Crystal & Symmetry & Functional & Result \\
\hline
Zr$_2$V$_2$C$_3$N & R$\bar{3}$m & DFT-HSE06 & volume of the conventional unit cell (hexagonal axes, 24 atoms) 252.6 Å³ \\
TaNi$_2$Cu & I$\bar{4}$m2 & DFT (LDA) & conventional cell volume 95.64 Å³; number of atoms in the cell 8 \\
SrNi$_2$Ga$_2$ & P4/nmm & DFT-r2SCAN & unit cell volume 176.1 Å³; number of atoms in the cell 10 \\
Sc3GaO6 & R3 & MACE-MPA-0+D3(BJ) (machine-learned potential) & unit cell volume (hexagonal axes, 30 atoms) 337.7 Å³; volume per atom 11.26 Å³ \\
Co$_4$S$_5$ & I$\bar{4}$ & DFT-r2SCAN & cell volume 330.3 Å³; number of formula units Z 2 \\
Sr$_2$LaMg$_3$Pd$_6$Hg$_3$ & F222 & SevenNet-0 (machine-learned potential) & cell volume 1349 Å³; number of formula units Z 4; volume per atom 22.48 Å³ \\
beta-SnSe & Cmcm & rev-vdW-DF2 & conventional cell volume (8 atoms) 214.2 Å³ \\
Pt$_2$SiS$_6$ & P$\bar{3}$1m & r2SCAN+rVV10 & conventional cell volume 170.6 Å³; number of formula units Z 1; volume per atom 18.96 Å³ \\
V$_4$ZnAlC$_2$ & P$\bar{6}$m2 & PET-OMat-S (machine-learned potential) & cell volume (8 atoms) 96.18 Å³; volume per atom 12.02 Å³ \\
Zn$_2$CuAs & Fm$\bar{3}$m & DFT-PBEsol & cell volume V 239.8 Å³; number of formula units Z 4 \\
Ga$_2$PAs & Pmn2$_1$ & PET-OMat-S (machine-learned potential) & cell volume (8 atoms) 178.2 Å³; volume per atom 22.27 Å³ \\
HfTi3Mn2 & P4/mmm & MACE-MPA-0 (machine-learned potential) & unit cell volume 91.76 Å³; number of formula units Z 1 \\
In$_2$Al$_2$N$_3$Sb & Pmm2 & DFT (LDA) & volume of the unit cell 136.6 Å³; number of atoms in the cell 8; volume per atom 17.07 Å³ \\
KNb6Se8 & P-3 & r2SCAN+rVV10 & unit cell volume (Z = 1) 308.9 Å³ \\
AgCdAlTe3 & P-4 & r2SCAN+rVV10 & volume of the conventional unit cell 758.9 Å³; number of formula units Z 4 \\
TiSHCl & R3m & HSE06+D3(BJ) & conventional cell volume (hexagonal axes, Z = 3) 164.2 Å³ \\